r2SCAN+rVV10 predicts that Cs₂OsCl₂F₄ [#69] has an a-axis electron effective mass of 9.2 m_e and a m_e* along b of 35 m_e.
DFT-r2SCAN gives Np3CmO8 [R-3m] an effective mass of conduction electrons within the a–b plane of 4.2 m_e and a m_e*[001] of 5.3 m_e.
r2SCAN+rVV10 gives Na₃TaSe₂S₂ [#42] a m_e* along b of 0.90 m_e, an a-axis electron effective mass of 2.2 m_e and a m_e*[001] of 4.1 m_e.
r2SCAN+U gives Ba2Nd2Fe4O11 [Cmmm] a m_e* along b of 1.6 m_e, an a-axis electron effective mass of 2.4 m_e and a m_e*[001] of 2.7 m_e.
r2SCAN+rVV10 gives K₂MnZr₃S₈ [#160] an effective mass of conduction electrons within the a–b plane of 0.69 m_e and a m_e*[001] of 13 m_e.
r2SCAN+rVV10 predicts that CsZn₂ScBr₈ [#148] has an effective mass of conduction electrons within the a–b plane of 2.1 m_e.
r2SCAN+rVV10 predicts that C₁₃H₁₀Cl₂O₃S [#2] has an electron effective mass at 13° from the normal to the ab plane of 4.7 m_e, an effective mass of conduction electrons along a direction inclined 5° to the reciprocal lattice vector a* of 6.7 m_e and a m_e* at 6° from b of 26 m_e.
r2SCAN+rVV10 gives AuGaI₄ [#82] an effective mass of conduction electrons within the a–b plane of 0.55 m_e and a m_e*[001] of 1.1 m_e.